{"formula": "SnGe3", "sg": "P-4m2", "xc": "optB88-vdW", "unit cell volume [Å³]": 109.0, "number of atoms in the cell": 4}
{"formula": "Hf3Mo2Au", "sg": "P4/mmm", "xc": "DFT-r2SCAN", "unit cell volume [Å³]": 111.2, "number of formula units Z": 1}
{"formula": "CsKPdI3Cl", "sg": "Pm", "xc": "DFT-PBEsol", "unit cell volume (7 atoms) [Å³]": 285.6}
{"formula": "Ga2AsSb", "sg": "R3m", "xc": "DFT (LDA)", "unit cell volume (hexagonal axes, 24 atoms) [Å³]": 600.1, "volume per atom [Å³]": 25.00}
{"formula": "SrCaRu2O6", "sg": "Pmc2_1", "xc": "DFT-r2SCAN", "unit cell volume [Å³]": 235.2, "number of atoms in the cell": 20}
{"formula": "mercurous iodide", "sg": "Cmme", "xc": "optB86b-vdW", "unit cell volume [Å³]": 295.0, "number of atoms in the cell": 8}
{"formula": "LiBaPdH3", "sg": "P6_3/mmc", "xc": "DFT-PBE", "unit cell volume [Å³]": 179.6, "number of atoms in the cell": 12}
{"formula": "Li2HgSiSe2Te2", "sg": "Fmm2", "xc": "DFT-PBEsol", "unit cell volume (32 atoms) [Å³]": 847.3}
{"formula": "MgCdBe2Te4", "sg": "P3m1", "xc": "DFT-HSE06", "unit cell volume [Å³]": 224.6, "number of formula units Z": 1}
{"formula": "Mo3S4", "sg": "Pbam", "xc": "DFT-r2SCAN", "unit cell volume (14 atoms) [Å³]": 223.9}
{"formula": "bismuth telluride", "sg": "Pnma", "xc": "PET-OMAD-S+D3(BJ) (machine-learned potential)", "unit cell volume [Å³]": 615.9, "number of atoms in the cell": 20}
{"formula": "KTlMnSnI6", "sg": "R3", "xc": "DFT-r2SCAN", "unit cell volume (hexagonal axes, 30 atoms) [Å³]": 1235}